Computed values

Ziman's formula (on r2SCAN's electron-phonon coupling, with PBEsol's spin-orbit correction) gives Hf₆NiSb₂ (P6̄2m) a phonon-limited TCR at 300 K (r2SCAN, including any SOC correction) of 0.351 % per K.
r2SCAN+rVV10 predicts that CaSnAs (P4/nmm) has an ε″ (interband, 3 eV) of 10 and an ε″ (interband, 5 eV) of 8.7.
GGA-PBEsol predicts that Ru₂Co₂Ni₅ (C2/m) has an E_form of 0.10 eV/atom.
HSE gives olivine-type NaYGeO₄ a calculated band gap E_g of 5.54 eV.